Calculated properties

* WNi6Ga [P4/mmm]: r2SCAN energy above the hull (EAH) 20 meV per atom, cohesive energy of the solid 5.00 eV atom⁻¹, Fermi-level density of states 0.77 per eV per atom, bare linear specific-heat coefficient γ$_{b}$ 14.56 mJ/(mol K²), ρ 11.09 g cm⁻³, formation energy with SOC -0.161 eV atom⁻¹